{"compound": "AuBaBiSr", "space_group": "F-43m", "method": "rSCAN", "cell volume (Z = 4) [Å³]": 549.9}
{"compound": "Al3AsS3", "space_group": "Cmc21", "method": "r2SCAN meta-GGA", "cell volume (Z = 4) [Å³]": 629.4}
{"compound": "C5NbTa4", "space_group": "I4/m", "method": "DFT (PBEsol)", "cell volume (20 atoms) [Å³]": 219.1, "volume per atom [Å³]": 10.96}
{"compound": "BiNiO3", "space_group": "R3c", "method": "PET-OMat-S (machine-learned potential)", "remark": "doubtful: it relaxed to a cell whose proportions differ from the given one's by over 8%", "cell volume (hexagonal axes) [Å³]": 386.0, "number of atoms in the cell": 30}
{"compound": "Li4SmTl5", "space_group": "P4/m", "method": "r2SCAN meta-GGA", "cell volume [Å³]": 224.5, "number of atoms in the cell": 10, "volume per atom [Å³]": 22.45}
{"compound": "BaMo2O6", "space_group": "P-31m", "method": "PET-OMat-S (machine-learned potential)", "cell volume [Å³]": 144.1, "number of atoms in the cell": 9, "volume per atom [Å³]": 16.01}
{"compound": "Ge4Se3Te", "space_group": "R3m", "method": "r²SCAN+rVV10", "cell volume (hexagonal axes) [Å³]": 586.6, "number of formula units Z": 3}
{"compound": "Br3F3Ti2", "space_group": "Amm2", "method": "rev-vdW-DF2", "cell volume [Å³]": 367.0, "number of atoms in the cell": 16}